DFT (r2SCAN) gives orthorhombic NbFe6Al6 in Immm, No. 71 a unit cell volume (26 atoms) of 348.9 Å³ and a volume per atom of 13.42 Å³.
DFT (r2SCAN) gives tetragonal Sr2Bi2Ti2OF2 in I4/mmm, No. 139 a volume of the conventional unit cell of 367.4 Å³, a number of atoms in the cell of 18 and a volume per atom of 20.41 Å³.
DFT (r2SCAN) gives tetragonal AgCuIn2S4 in I-4, No. 82 a volume of the unit cell of 365.3 Å³ and a number of atoms in the cell of 16.
hybrid DFT (HSE06) gives orthorhombic K3F2Br in Immm, No. 71 a volume of the unit cell of 311.1 Å³ and a number of atoms in the cell of 12.
DFT-PBE predicts that tetragonal ordered In0.625Ga0.375N in P-4, No. 81 has a volume of the unit cell (16 atoms) of 229.4 Å³ and a volume per atom of 14.34 Å³.
DFT-PBEsol predicts that tetragonal In2AsSb in P-4m2, No. 115 has a unit cell volume of 125.5 Å³, a number of formula units Z of 1 and a volume per atom of 31.37 Å³.
DFT-PBE predicts that rhombohedral FeHf(BO3)2 in R-3, No. 148 has a cell volume V (hexagonal axes) of 308.4 Å³ and a number of atoms in the cell of 30.
MACE-MPA-0 (machine-learned potential) gives orthorhombic HfZrTi2O8 in Imm2, No. 44 a cell volume of 284.0 Å³ and a number of formula units Z of 2.
PBE0 predicts that CsGeSb in P3m1 has a unit cell volume (3 atoms) of 108.0 Å³.
optB88-vdW gives rhombohedral CuInSTe in R3m, No. 160 a cell volume (hexagonal axes) of 324.5 Å³ and a number of formula units Z of 3.
DFT-PBE gives DyPtCuGe2 in I-4m2 a unit cell volume of 179.0 Å³ and a number of formula units Z of 2.
DFT (r2SCAN) gives orthorhombic Ag5RhCo6Al4 in Fmm2, No. 42 (remark: doubtful: it relaxed to a cell whose proportions differ from the given one's by over 8%) a cell volume V (Z = 4) of 886.2 Å³.
Buckingham (force field) predicts that trigonal TiO2 in P3_221, No. 154 has a cell volume (9 atoms) of 192.6 Å³ and a volume per atom of 21.40 Å³.
DFT (r2SCAN) predicts that monoclinic TaW in C2/m, No. 12 has a conventional cell volume (12 atoms) of 202.1 Å³.
hybrid DFT (HSE06) gives rhombohedral ordered Mg0.5Hg0.5O in R-3m, No. 166 a unit cell volume (hexagonal axes, 12 atoms) of 161.0 Å³.
r2SCAN+rVV10 predicts that trigonal Ni3PdSb3 in P-3m1, No. 164 has a unit cell volume (Z = 8) of 947.5 Å³.